According to the study of adsorption in HSE06+D4 (starting from r2SCAN's structures), the (010) surface of Zr3SiN (space group Cmcm) has a ΔE_ads(OH) at the HSE06-D4 level of -2.675 eV.